Computed values

According to r2SCAN+rVV10, triclinic Sc₂SnTe₅ (space group P1̄, No. 2) has a net magnetic moment of 0.00 μB/formula unit.

At the r2SCANh level, orthorhombic LiAlSi₂S₆ (space group C222, No. 21) shows a net magnetic moment of 0.00 μB/formula unit.

At the r2SCAN+rVV10 level, triclinic Sn₉Si₁₆O₃₀S₂₀ (space group P1̄, No. 2) shows a net magnetic moment of 0.00 μB/formula unit.

According to r2SCAN+rVV10, orthorhombic K₂PtS₂ (space group Immm, No. 71) has a net magnetic moment of 0.00 μB/formula unit.

At the r2SCAN+U+rVV10 level, monoclinic SnV₂Cl₆ (space group C2/m, No. 12) shows a net magnetic moment of 0.00 μB/formula unit.

At the DFT-PBEsol level, tetragonal RuNiSi (space group P4/nmm, No. 129) (remark: another spin order may be lower) shows a net magnetic moment of 0.66 μB/formula unit.

According to hybrid DFT (HSE06), monoclinic LaMoO₄ (space group P2₁/c, No. 14) has a net magnetic moment of 0.00 μB/formula unit.

According to hybrid DFT (HSE06), monoclinic MgAu₂HfS₄ (space group P2/m, No. 10) has a net magnetic moment of 0.00 μB/formula unit.

At the DFT-PBE level, orthorhombic W₂Ni₃Os₃ (space group Pmn2₁, No. 31) shows a net magnetic moment of 0.00 μB/formula unit.

At the DFT (r2SCAN) level, triclinic MnSi₃P₅ (space group P1, No. 1) shows a net magnetic moment of 0.00 μB/formula unit.

At the DFT (r2SCAN) level, trigonal Zr₆CN (space group P3̄1c, No. 163) shows a net magnetic moment of 0.00 μB/formula unit.

At the MS1 level, orthorhombic MnCu₂Al₃ (space group Cmmm, No. 65) shows a net magnetic moment of 0.00 μB/formula unit.

At the DFT-PBEsol level, Fe2Au6Ni (space group C2/m) (remark: another spin order may be lower) shows a net magnetic moment of 6.88 μB/formula unit.

At the r2SCAN+rVV10 level, monoclinic CrHfO₅ (space group P2₁, No. 4) shows a net magnetic moment of 0.00 μB/formula unit.

According to DFT (LDA), tetragonal TaFe₂Rh (space group I4/mmm, No. 139) (remark: another spin order may be lower) has a net magnetic moment of 3.75 μB/formula unit.

At the DFT (LDA) level, cubic europium hexaboride (space group Pm3̄m, No. 221) shows a net magnetic moment of 6.91 μB/formula unit.

According to DFT (r2SCAN), rhombohedral ScWC₂ (space group R3̄m, No. 166) has a net magnetic moment of 0.00 μB/formula unit.

According to DFT (r2SCAN), tetragonal CaBi₂O₄Br (space group P4/mmm, No. 123) has a net magnetic moment of 0.00 μB/formula unit.

At the DFT (r2SCAN) level, hexagonal NaMg₆Hf₆VB₂₈ (space group P6/m, No. 175) shows a net magnetic moment of 0.00 μB/formula unit.

According to AM05, dolerophanite (copper oxysulfate) (remark: in its own antiferromagnetic order) has a net magnetic moment of 0.00 μB/formula unit.

According to r2SCAN+rVV10, Ti2Ta3 (space group R-3m) has a net magnetic moment of 0.00 μB/formula unit.

According to DFT (r2SCAN), La2EuMg3 (space group P-3m1) has a net magnetic moment of 0.00 μB/formula unit.

According to DFT (r2SCAN), Cr7RhN16 (space group P-6m2) has a net magnetic moment of 1.89 μB/formula unit.

At the r2SCAN+rVV10 level, monoclinic Mn₂V₃O₈ (space group C2/m, No. 12) shows a net magnetic moment of 0.00 μB/formula unit.